{"formula": "TlCuZrTe3", "sg": "#63", "xc": "DFT-r2SCAN", "unit cell volume [Å³]": 692.4, "number of atoms in the cell": 24}
{"formula": "GaTaF6", "sg": "#206", "xc": "DFT-r2SCAN", "unit cell volume (Z = 8) [Å³]": 1034}
{"formula": "Ca15CuS16", "sg": "#139", "xc": "DFT-HSE06", "unit cell volume [Å³]": 1454, "number of atoms in the cell": 64}
{"formula": "Ag3Sn", "sg": "#44", "xc": "PET-MAD-S 1.6 (machine-learned potential)", "unit cell volume [Å³]": 151.8, "number of formula units Z": 2}
{"formula": "Ge3SiO8", "sg": "#65", "xc": "DFT-PBE", "unit cell volume [Å³]": 224.2, "number of formula units Z": 2}
{"formula": "PbIn2Se4", "sg": "#62", "xc": "r²SCAN+rVV10", "unit cell volume [Å³]": 708.7, "number of formula units Z": 4, "volume per atom [Å³]": 25.31}
{"formula": "SnGe4Se4Te", "sg": "R3m", "xc": "PET-MAD-S 1.6 (machine-learned potential)", "unit cell volume (hexagonal axes) [Å³]": 767.8, "number of atoms in the cell": 30}
{"formula": "B2 CdO", "xc": "WC", "unit cell volume [Å³]": 23.90, "number of atoms in the cell": 2, "volume per atom [Å³]": 11.95}
{"formula": "Zr2N2O", "sg": "#139", "xc": "MACE-MPA-0 (machine-learned potential)", "unit cell volume (Z = 2) [Å³]": 182.8}
{"formula": "NaGaSnO4", "sg": "Pnma", "xc": "DFT-r2SCAN", "unit cell volume (28 atoms) [Å³]": 309.1}
{"formula": "Ga2SeS", "sg": "#10", "xc": "r²SCAN+D3(BJ)", "unit cell volume [Å³]": 185.0, "number of formula units Z": 2}
{"formula": "AcMg3Zn2", "sg": "#191", "xc": "DFT-r2SCAN", "unit cell volume (Z = 3) [Å³]": 426.2}
{"formula": "Sr2CoAuO", "sg": "#123", "xc": "DFT-PBEsol", "unit cell volume [Å³]": 98.91, "number of atoms in the cell": 5}
{"formula": "Ac2NCl3", "sg": "Ibam", "xc": "r²SCAN+rVV10", "unit cell volume (Z = 4) [Å³]": 633.4, "volume per atom [Å³]": 26.39}
{"formula": "Sr2Pd", "sg": "I4/mcm", "xc": "DFT-r2SCAN", "unit cell volume (12 atoms) [Å³]": 403.8, "volume per atom [Å³]": 33.65}
{"formula": "AgAuAl2", "sg": "#99", "xc": "PET-OMAD-S (machine-learned potential)", "unit cell volume (Z = 1) [Å³]": 65.16}